Calculated properties

- Sr3Au2Zn9 [#71]: DFT-r2SCAN interband ε2 (0.5 eV) 118, interband ε2 (0.75 eV) 64, interband ε2 (1 eV) 41, interband ε2 (1.25 eV) 30, interband ε2 (1.5 eV) 24, interband ε2 (2 eV) 14
- P63/mmc Hf2S(10-12) on I-42d MgSiAs2(110): r2SCAN+rVV10 (remark: this method failed a lab check: work of separation) work of separation 2.64 J/m²